DFT results

Y6CAs2S3 (No. 12)
functional: vdW-DF-C09
remark: doubtful: it includes the strain energy of another functional's geometry
formation energy per atom: -1.86 eV atom⁻¹

BiInAl2Se6 (C2/c)
functional: r2SCAN+rVV10
formation energy per atom: -0.73 eV atom⁻¹

CsTa3Te3 (No. 176)
functional: rev-vdW-DF2
formation energy per atom: -0.39 eV atom⁻¹

LaLuS3 (No. 63)
functional: revTPSS
remark: doubtful: it includes the strain energy of another functional's geometry
formation energy per atom: -2.27 eV atom⁻¹

C30H30Dy2N2O16 (No. 2)
functional: r2SCAN+rVV10
formation energy per atom: -0.66 eV atom⁻¹

Sr6Ca2CuCo7O24 (No. 1)
functional: r2SCAN+U
formation energy per atom: -1.84 eV atom⁻¹

ZrTa2C2 (No. 71)
functional: r²SCAN
formation energy per atom: -0.77 eV atom⁻¹

matlockite-type BaClF
functional: rev-vdW-DF2
formation energy per atom: -3.49 eV atom⁻¹

ordered SnTe0.75S0.25 (No. 166)
functional: r2SCAN+rVV10
formation energy per atom: -0.30 eV atom⁻¹

VPdPt (Fddd)
functional: HSE
remark: doubtful: it includes the strain energy of another functional's geometry
formation energy per atom: -0.50 eV atom⁻¹

NaBiSTe (R3m)
functional: optPBE-vdW
formation energy per atom: -0.72 eV atom⁻¹

Y3CoAg2 (Cmmm)
functional: r²SCAN
formation energy per atom: -0.24 eV atom⁻¹

V2Cr2GaAl (No. 156)
functional: r²SCAN
formation energy per atom: -0.19 eV atom⁻¹

PaRhIn5 (No. 123)
functional: r²SCAN
formation energy per atom: -0.40 eV atom⁻¹

AcMgPb (No. 139)
functional: r²SCAN
formation energy per atom: -0.56 eV atom⁻¹

LaYTl2Te4 (No. 10)
functional: r2SCAN+SOC
formation energy per atom: -1.27 eV atom⁻¹

Ni9Ge4B2 (No. 121)
functional: r²SCAN
formation energy per atom: -0.28 eV atom⁻¹

Sc3MgC (No. 221)
functional: r²SCAN
formation energy per atom: -0.40 eV atom⁻¹

Ru4Rh4Pt (No. 139)
functional: r²SCAN
formation energy per atom: -0.01 eV atom⁻¹

LaAuO2 (No. 194)
functional: r²SCAN
formation energy per atom: -2.37 eV atom⁻¹

Ag2AlGaGeO6 (No. 5)
functional: DFT-LDA
remark: doubtful: it includes the strain energy of another functional's geometry
formation energy per atom: -1.84 eV atom⁻¹

Hf2Mo2C3N (No. 47)
functional: r²SCAN
formation energy per atom: -0.67 eV atom⁻¹

Sc4AgGa12 (No. 229)
functional: r²SCAN
formation energy per atom: -0.43 eV atom⁻¹

Hf6Pb4B3 (R-3m)
functional: r²SCAN
formation energy per atom: -0.49 eV atom⁻¹

SrAg5Ga (No. 119)
functional: HSE
remark: doubtful: it includes the strain energy of another functional's geometry
formation energy per atom: -0.16 eV atom⁻¹

Ti2Pt3Ag (No. 123)
functional: r²SCAN
formation energy per atom: -0.74 eV atom⁻¹

Ti3NbRu4 (P4/mmm)
functional: GAM
remark: doubtful: it includes the strain energy of another functional's geometry
formation energy per atom: -0.59 eV atom⁻¹

MgTi3N4 (No. 65)
functional: r²SCAN
formation energy per atom: -1.78 eV atom⁻¹

Cu2AlRhO4 (No. 164)
functional: r2SCAN+U
formation energy per atom: -1.60 eV atom⁻¹

Y3Sc2GaN6 (No. 12)
functional: HSE
formation energy per atom: -1.51 eV atom⁻¹

La3ZnO6 (No. 36)
functional: r²SCAN
formation energy per atom: -3.02 eV atom⁻¹

Sr2MgWO6 (Fm-3m)
functional: r²SCAN
formation energy per atom: -3.03 eV atom⁻¹